Calculated properties

Hf₄TaC₅ (hafnium tantalum carbide) (#139) by MACE-MPA-0 (machine-learned potential) -> unit-cell volume 244.6 Å³, number of atoms in the cell 20
Rb2MnF6 (Fm-3m) by r2SCAN -> unit-cell volume 604.1 Å³, number of formula units Z 4
IrCu intermetallic (#221) by HSE06 -> unit-cell volume 25.63 Å³, number of atoms in the cell 2
Cs₂KBO₃ (#5) by r2SCAN -> unit-cell volume (28 atoms) 591.4 Å³
AuIn intermetallic (#123) by PBE -> unit-cell volume (Z = 1) 42.97 Å³, volume per atom 21.48 Å³
LiCo₅F₁₂ (lithium cobalt fluoride) (#65) by r2SCAN+U -> unit-cell volume (Z = 2) 405.7 Å³
ScZr₂In intermetallic (#123) by r2SCAN -> unit-cell volume 89.84 Å³, number of formula units Z 1
ScAlRh2 (Fm-3m) by PBEsol -> unit-cell volume 232.9 Å³, number of atoms in the cell 16
InPaF₆ (indium protactinium fluoride) (#84) by r2SCAN -> unit-cell volume 281.6 Å³, number of formula units Z 2, volume per atom 17.60 Å³
ZrSn₃S₆Te₂ (#156) by rev-vdW-DF2 -> unit-cell volume 298.7 Å³, number of formula units Z 1, volume per atom 24.89 Å³
AuAl₂ intermetallic (#140) by r2SCAN -> unit-cell volume (12 atoms) 207.4 Å³, volume per atom 17.28 Å³
Ag₂ZnO₄ (silver zinc oxide) (#141) by PBEsol -> unit-cell volume 364.6 Å³, number of formula units Z 4
orthorhombic Cr₂B by r2SCAN -> unit-cell volume 442.1 Å³, number of formula units Z 16
Ta5S2 (I4/mmm) by r2SCAN -> unit-cell volume (Z = 2) 243.0 Å³
V₃OF₁₁ (#1) by r2SCAN+U+rVV10 -> unit-cell volume (Z = 1) 179.1 Å³, volume per atom 11.94 Å³
GaAl₂Sb₃ (gallium aluminum antimonide) (#119) by PBEsol+D3 -> unit-cell volume 346.8 Å³, number of atoms in the cell 12
α-cristobalite-like CO₂ (#92) by WC -> unit-cell volume (Z = 4) 90.54 Å³
Y₃ZnAg₂ intermetallic (#164) by r2SCAN -> unit-cell volume (6 atoms) 140.9 Å³
Ti₃WIn₂ intermetallic (#123) by PET-MAD-S 1.6 (machine-learned potential) -> unit-cell volume (6 atoms) 108.3 Å³
LiHgBi (Pnma) by r2SCAN+D4 -> unit-cell volume (Z = 4) 317.0 Å³, volume per atom 26.42 Å³
Zr₂VNi₃ intermetallic (#166) by LDA -> unit-cell volume (hexagonal axes, Z = 3) 247.9 Å³
Zn₃InGaSe₆ (zinc indium gallium selenide) (#160) by PBEsol -> unit-cell volume (hexagonal axes, Z = 3) 775.6 Å³
Rb₂KTlF₆ (rubidium potassium thallium fluoride) (#225) by r2SCAN -> unit-cell volume (Z = 4) 798.4 Å³
Na₂Te (sodium telluride) (#225) by PBE -> unit-cell volume (12 atoms) 392.4 Å³
Te₉S (#152) by r2SCAN -> unit-cell volume (30 atoms) 1059 Å³
AuBr₃ (gold bromide) (#2) by LDA -> unit-cell volume 216.1 Å³, number of formula units Z 2
TbRh₂Si₂ (terbium rhodium silicide) (#139) by r2SCAN -> unit-cell volume (Z = 2) 162.7 Å³
ordered AlAs₀.₅Sb₀.₅ (#156) by PBEsol -> unit-cell volume 104.1 Å³, number of atoms in the cell 4
V₃Cr intermetallic (#71) by r2SCAN -> unit-cell volume (Z = 2) 101.7 Å³
RbLiAg₂Te₂ (rubidium lithium silver telluride) (#164) by HSE06 -> unit-cell volume 170.0 Å³, number of formula units Z 1
Yb₂NiRuO₆ (ytterbium nickel ruthenium oxide) (#12) by r2SCAN+U -> unit-cell volume (20 atoms) 227.0 Å³
BaMgO2 (P3121) by r2SCAN -> unit-cell volume 203.6 Å³, number of atoms in the cell 12